When CaCu5-type ThIr5(0001) on a rhombohedral ZnTiO3(0001) substrate is calculated with r²SCAN+rVV10, the shortest nearest-neighbor distance across the interface is 2.44 Å and the interface dipole potential is 0.57 eV.

When Ga3PdCa2 in Cm is calculated with r2SCAN, the distance between the nearest palladium and gallium atoms is 2.56 Å, the Ga–Ga nearest-neighbor distance is 2.60 Å, the distance between the nearest calcium and gallium atoms is 3.04 Å and the distance between the nearest calcium and palladium atoms is 3.07 Å.

We ran r²SCAN+rVV10 on RuLa7Cl12 in R-3 and found that its 5d orbital population per La atom (occupied states) is 1.7, its VBM-referenced center of mass of the occupied La 5d partial DOS is -3.47 eV, its 4f orbital population per La atom (occupied states) is 0.2, its VBM-referenced center of mass of the occupied La 4f partial DOS is -3.04 eV, its 4d orbital population per Ru atom (occupied states) is 7.2 and its VBM-referenced center of mass of the occupied Ru 4d partial DOS is -2.47 eV.

We ran r²SCAN+rVV10 on C6H22CuN4O8 in P-1 and found that its DOS effective mass m_d* of the conduction band is 15 mₑ, its conduction band effective density of states N_c at 300 K is 1.4e+21 cm^-3, its gap to the next-higher conduction band in the same spin channel is 2.34 eV, its energy distance to the bottom of the conduction band of opposite spin is 2.37 eV, its hole effective mass m_h* is 44 mₑ and its valence-band density-of-states effective mass is 12 mₑ.

When InMg2 in P-62m (in the Mg2Ge lattice) is calculated with vdW-DF2, the DOS near E_F (about ±0.2 eV) is 0.508 states/eV per atom.

When an Y2BaSi2O7F2(001) slab in P-1 (Y-terminated, with F beneath, from the bulk band edges) is calculated with r2SCAN, the CBM depth below vacuum is 0.35 eV.

When PbCd2S3 in P63mc is calculated with PBEsol (remark: doubtful: two programs disagree under PBEsol), the effective mass of electrons is 0.57 mₑ.

When a La interstitial in pyrochlore Hf2La2O7 in Fd-3m is calculated with HSE06, the trap level E_t − E_v (3+/2+) is 4.69 eV and the trap depth E_c − E_t (3+/2+) is 1.29 eV.

We ran HSE06, with r²SCAN's spin-orbit correction and a shift set by hand on Ga3As2P in Imm2 (light: lamp, lifetime: 1, gap: HSE06, bands: semilocal, shift: 0.1) (remark: with an input set by hand) and found that its theoretical band gap E_g in the photovoltaic cell is 1.74 eV.

When MgCePd2P2 in P-3m1 (on the lattice of MgCeNi2P2) is calculated with HSE06, the theoretical direct band gap is 0.662 eV.

We ran r2SCAN on W4VNb5 in P4/mmm and found that its magnetic moment per atom is 0.00 Bohr magnetons per atom.

When Ca3N2 in R-3c is calculated with r2SCAN, the E above hull is 17 meV/atom, the E_coh per atom is 4.10 eV atom⁻¹ and the D_calc is 2.72 g/cm^3. Experiment gives Ca3N2 (Ia-3) a density of 2.63 g/cm³ (given as specific gravity).